Computed values

Crystal, Symmetry, Method, Result
B1 Fe1 O4 Pb1, #62, r2SCAN+D3, unit cell volume 347.5 Å³; number of atoms in the cell 28; volume per atom 12.41 Å³
Al2 Sc1 Y1, #123, r²SCAN, unit cell volume 85.36 Å³; number of formula units Z 1
Ba1 O6 Sr1 W2, #123, PET-OMat-S (machine-learned potential), unit cell volume (10 atoms) 142.2 Å³
GeSi2Sb, R-3m, r2SCAN+D4, unit cell volume (hexagonal axes) 598.3 Å³; number of formula units Z 6
PdP2O6, Pmna, r²SCAN, unit cell volume (Z = 2) 244.3 Å³
Mg1 S1 Se1 Zn1, #160, PET-OMat-S+D3(BJ) (machine-learned potential), unit cell volume (hexagonal axes) 270.1 Å³; number of formula units Z 3
Mg1 P1 Rb1, #129, HSE, unit cell volume (6 atoms) 160.8 Å³
Ba2PtSe, R-3m, vdW-DF-cx, "unit cell volume (hexagonal axes, 12 atoms) 408.1 Å³"
Ca3 F40 Pb1 Ti8, #8, PBE0, unit cell volume (104 atoms) 1690 Å³
Ag2 Al2 Li1, #129, PET-OMAD-S (machine-learned potential), unit cell volume 185.0 Å³; number of atoms in the cell 10
NiPd2Te2, Ibam, r2SCAN+rVV10, unit cell volume (20 atoms) 367.0 Å³
hafnia (HfO2), #137, SevenNet-l3i5 (machine-learned potential), unit cell volume 67.51 Å³; number of formula units Z 2; volume per atom 11.25 Å³
As1 S2 Sb3 Se1, #8, DFT-LDA, unit cell volume 352.5 Å³; number of atoms in the cell 14
Mn4 O12 Pr1 Sr3, #38, PBE+U, unit cell volume (Z = 2) 469.6 Å³
F5 O2 Ta1, #44, r2SCAN+rVV10, unit cell volume (Z = 2) 242.4 Å³
As1 Ga2 P1, #115, PET-MAD-S 1.6+D3(BJ) (machine-learned potential), unit cell volume 169.1 Å³; number of formula units Z 2